DFT results

1. NbZn (P4/mmm): PET-MAD, harmonic, on a structure that the potential relaxed and DFT didn't ω_upper/ω_lower of the lowest phonon gap (MLIP, 1 if none) 1, vibrational zero-point energy calculated with a machine learning force field 30.1 meV/atom, harmonic lattice entropy at 298 K from ML force field phonons 67.2 J/(mol K)
2. trigonal TiTa2Co9 (P-3m1, no. 164): a learned potential, harmonic, on a structure that the potential relaxed and DFT didn't ω_upper/ω_lower of the lowest phonon gap (MLIP, 1 if none) 1, vibrational zero-point energy calculated with a machine learning force field 37.5 meV/atom, harmonic lattice entropy at 298 K from ML force field phonons 336 J/(mol K)
3. Ba2PF (Pnma): PET-MAD, harmonic, on a structure that the potential relaxed and DFT didn't ω_upper/ω_lower of the lowest phonon gap (MLIP, 1 if none) 1, vibrational zero-point energy calculated with a machine learning force field 25.3 meV/atom, harmonic lattice entropy at 298 K from ML force field phonons 158.8 J/(mol K)
4. Sc2GaN3 (Imm2): PET-MAD, harmonic, on a structure that the potential relaxed and DFT didn't ω_upper/ω_lower of the lowest phonon gap (MLIP, 1 if none) 1, vibrational zero-point energy calculated with a machine learning force field 71.7 meV/atom, harmonic lattice entropy at 298 K from ML force field phonons 96.6 J/(mol K)
5. monoclinic Sc2GeS5 (C2/m, no. 12): a learned potential, harmonic, on a structure that the potential relaxed and DFT didn't ω_upper/ω_lower of the lowest phonon gap (MLIP, 1 if none) 1, vibrational zero-point energy calculated with a machine learning force field 44.4 meV/atom, harmonic lattice entropy at 298 K from ML force field phonons 211.2 J/(mol K)
6. orthorhombic Y2ZnGeO6 (Pca2_1, no. 29): PET-MAD, harmonic, on a structure that the potential relaxed and DFT didn't ω_upper/ω_lower of the lowest phonon gap (MLIP, 1 if none) 1, vibrational zero-point energy calculated with a machine learning force field 64.5 meV/atom, harmonic lattice entropy at 298 K from ML force field phonons 195 J/(mol K)
7. monoclinic ScTaO3S (C2/m, no. 12): PET-MAD, harmonic, on a structure that the potential relaxed and DFT didn't ω_upper/ω_lower of the lowest phonon gap (MLIP, 1 if none) 1.03, vibrational zero-point energy calculated with a machine learning force field 65.2 meV/atom, harmonic lattice entropy at 298 K from ML force field phonons 119.4 J/(mol K)
8. 2H-molybdenum(IV) selenide (MoSe2): a learned potential, harmonic, on a structure that the potential relaxed and DFT didn't ω_upper/ω_lower of the lowest phonon gap (MLIP, 1 if none) 1.15, vibrational zero-point energy calculated with a machine learning force field 38.6 meV/atom, harmonic lattice entropy at 298 K from ML force field phonons 85.5 J/(mol K) [measured: standard entropy = 89.1 J/(mol K) (298.15 K, low-temperature heat capacity)]